Within r²SCAN, hexagonal Fe3 Ga1 Ge2 (P6/mmm) is found to have a volume of the conventional unit cell of 87.18 Å³ and a number of formula units Z of 1. monoclinic Al4 W1 (Cm) was studied in OFR2, where its unit cell volume equals 473.1 Å³, its number of atoms in the cell equals 30 and its volume per atom equals 15.77 Å³. Within r²SCAN, ZnSnF6 (R-3) is found to have a volume of the conventional unit cell (hexagonal axes) of 318.5 Å³ and a number of formula units Z of 3. Within MS0, HfZrRuCo (F-43m) is found to have a unit cell volume of 266.1 Å³ and a number of formula units Z of 4. monoclinic In2 Lu2 S5 Se1 (Cm) was studied in r2SCAN+D3(BJ), where its unit cell volume equals 501.8 Å³, its number of formula units Z equals 2 and its volume per atom equals 25.09 Å³. Within r²SCAN, NaLaOsH6 (F-43m) is found to have a unit cell volume of 393.1 Å³ and a number of formula units Z of 4. tetragonal Ag1 C1 Ni2 Ru1 (P4/mmm) was studied in MACE-MPA-0 (machine-learned potential), where its volume of the unit cell equals 59.96 Å³ and its number of atoms in the cell equals 5. Within MACE-MPA-0 (machine-learned potential), trigonal Co2 Cu1 (P-3m1) is found to have a unit cell volume of 33.89 Å³ and a number of atoms in the cell of 3. orthorhombic CuS (cupric sulfide) (Pmmn) was studied in r2SCAN+D3(BJ), where its volume of the unit cell equals 62.50 Å³ and its number of atoms in the cell equals 4. tetragonal F8 Th1 Zr1 (P-4) was studied in r²SCAN, where its unit cell volume equals 125.0 Å³ and its number of atoms in the cell equals 10. Within HSE, monoclinic As2 In2 O1 Rb2 (C2/m) is found to have a cell volume (14 atoms) of 392.4 Å³. 2H-copper(I) aluminate was studied in GGA-PBEsol, where its unit cell volume equals 79.41 Å³, its number of formula units Z equals 2 and its volume per atom equals 9.927 Å³. Within GGA-PBEsol, tetragonal Hg1 Mg4 S5 (I-4) is found to have a cell volume V of 460.9 Å³ and a number of formula units Z of 2. Within GGA-PBEsol, Ag2PdSn (Pmn21) is found to have a volume of the unit cell of 137.2 Å³, a number of atoms in the cell of 8 and a volume per atom of 17.15 Å³. SrCa2Zn4 (Immm) was studied in r²SCAN, where its volume of the unit cell equals 360.5 Å³ and its number of formula units Z equals 2. Within GGA-PBEsol, tetragonal Eu1 O2 S1 Ti1 (P4/mmm) is found to have a unit-cell volume of 73.25 Å³ and a number of formula units Z of 1. Within r²SCAN, orthorhombic ordered CdSn<sub>0.5</sub>Ge<sub>0.5</sub>As<sub>2</sub> (Aem2) is found to have a cell volume V of 866.3 Å³ and a number of atoms in the cell of 32. rhombohedral CaPtF<sub>6</sub> (calcium hexafluoroplatinate(IV)) (R-3) was studied in PET-OMAD-S (machine-learned potential), where its cell volume V (hexagonal axes, 24 atoms) equals 367.2 Å³. Within rVV10, monoclinic C<sub>16</sub>H<sub>28</sub>N<sub>2</sub>O<sub>2</sub>Hg (C2) is found to have a unit-cell volume (196 atoms) of 1703 Å³. Within GGA-PBEsol, cubic B1 Fe6 Hf2 (Fm-3m) is found to have a cell volume V (Z = 4) of 419.8 Å³. 2H-ScCuO2 (P63/mmc) was studied in r²SCAN, where its unit-cell volume (Z = 2) equals 102.6 Å³. rhombohedral Cd3 Cu6 Mg1 Pd1 Pt1 (R3m) was studied in GGA-PBEsol, where its volume of the unit cell (hexagonal axes) equals 531.8 Å³ and its number of formula units Z equals 3. orthorhombic Si (elemental silicon) (Cmcm) was studied in rVV10, where its cell volume (4 atoms) equals 62.67 Å³ and its volume per atom equals 15.67 Å³. Within MACE-MPA-0 (machine-learned potential), rhombohedral Ni1 O6 Y2 Zn1 (R-3) is found to have a volume of the unit cell (hexagonal axes, Z = 3) of 334.4 Å³. orthorhombic Nb14 Ta1 Ti1 (Cmmm) was studied in r²SCAN, where its unit cell volume (32 atoms) equals 574.7 Å³ and its volume per atom equals 17.96 Å³. Within r²SCAN, monoclinic Co1 Ni1 Zn2 (C2/m) is found to have a conventional cell volume (8 atoms) of 95.16 Å³ and a volume per atom of 11.90 Å³. tetragonal Ag1 Cu1 F2 Pb2 S2 (P-4m2) was studied in r²SCAN, where its unit-cell volume equals 144.7 Å³ and its number of formula units Z equals 1. tetragonal SnS<sub>2</sub> (tin(IV) sulfide) (I-42d) was studied in WC (remark: doubtful: it relaxed to a cell whose proportions differ from the given one's by over 8%), where its unit cell volume equals 327.2 Å³, its number of formula units Z equals 4 and its volume per atom equals 27.27 Å³. monoclinic Cd1 Ge4 Mg1 (P2/m) was studied in r2SCAN+SOC, where its cell volume V equals 130.2 Å³ and its number of formula units Z equals 1. Within r2SCANh, rhombohedral Na7 O6 Sb1 (R3) is found to have a conventional cell volume (hexagonal axes, Z = 3) of 537.2 Å³. LaMo2Ga2C (P4/mmm) was studied in r²SCAN, where its cell volume V (6 atoms) equals 103.7 Å³. hexagonal Au3 Li1 Sn4 (P6<sub>3</sub>mc) was studied in r²SCAN, where its unit-cell volume equals 367.2 Å³ and its number of atoms in the cell equals 16.